hexagonal RuTa3N4 [P-6m2] by PBEsol => cell volume V 84.55 Å³, number of formula units Z 1
VPd3 [P63/mmc] by PBEsol => cell volume V (8 atoms) 112.6 Å³
cubic NbGaBa2O6 [Fm-3m] by HSE06 => cell volume V 520.0 Å³, number of atoms in the cell 40
tetragonal In6PtSr [P4/mmm] by MACE-MPA-0 (machine-learned potential) => cell volume V (8 atoms) 215.5 Å³, volume per atom 26.94 Å³
orthorhombic ZnHgCd2SeTe3 [Pmm2] by PBEsol => cell volume V 249.5 Å³, number of formula units Z 1
hexagonal AgHf6Sb2 [P-62m] by PBEsol => cell volume V (9 atoms) 188.4 Å³
monoclinic RuCo5La4 [C2] by r²SCAN => cell volume V 408.6 Å³, number of atoms in the cell 20
LiSb3O4Cl2 [Amm2] by AM05 => cell volume V 327.8 Å³, number of formula units Z 2, volume per atom 16.39 Å³